Calculated properties

crystal & space group & method & remark & result \\
\hline
rutile TiO2 & P42/mnm & LDA & - & unit-cell volume (6 atoms) 60.74 Å³; volume per atom 10.12 Å³ \\
AtIBr2 & Cmc21 & PET-MAD-S 1.6+D3(BJ) (machine-learned potential) & doubtful: it relaxed to a cell whose proportions differ from the given one's by over 8% & unit-cell volume 664.5 Å³; number of atoms in the cell 16 \\
Ge1 Nb1 O6 Sc1 & P2₁/c & r2SCAN & - & unit-cell volume (36 atoms) 388.1 Å³ \\
Rb2AuBi & Cmcm & r²SCAN+SOC & - & unit-cell volume (16 atoms) 633.9 Å³ \\
In1 Pd2 Pt1 & P4/mmm & PBEsol & - & unit-cell volume (4 atoms) 62.92 Å³; volume per atom 15.73 Å³ \\
In2 S1 Te2 & R-3m & LDA & - & unit-cell volume (hexagonal axes, 15 atoms) 401.7 Å³ \\
N2 Sc1 V1 & P6₃/mmc & r2SCAN & - & unit-cell volume (Z = 2) 77.44 Å³; volume per atom 9.680 Å³ \\
MgHgS2 & R-3m & WC & - & unit-cell volume (hexagonal axes, 12 atoms) 285.7 Å³ \\